First-principles data

r²SCAN+rVV10 run on Pbam Ca2SnO4(010)/C2/c Nb2O5(100) junction finished: work of separation = 1.80 J/m², shortest distance across = 1.92 Å, interface dipole = -2.84 eV